Formula  Space group  Functional  Result
LiCd2GaS4  I-42m  r²SCAN  unit cell volume (16 atoms) 363.2 Å³
ZrTi2S6 (zirconium titanium sulfide)  #12  r2SCAN+D4  volume of the unit cell 373.1 Å³; number of atoms in the cell 18